Task: estimate the r2SCAN result for MgAg$_6$Ga (P4/mmm, #123).
Answer: E above hull 21 meV/atom, energy of cohesion 2.77 eV per atom, density of states at the Fermi energy 0.26 per eV per atom, bare Sommerfeld coefficient 4.96 mJ/(mol K²) and mass per unit volume 8.96 g cm⁻³